AMSET without the carriers' screening of phonons (r²SCAN's bands fitted to HSE06's, with spin-orbit coupling) gives Heusler Fe$_{2}$TiGe (temperature: 300, bands: hse06, carriers: electrons, doping: 19) a Fröhlich scattering fraction for electrons in the impurity-free crystal at 300 K of 71 %, an intrinsic electron–polar-phonon scattering rate at 300 K of 23.1 per ps and an AMSET thermopower at n = 10¹⁹ cm⁻³ and T = 300 K of -581 μV K⁻¹.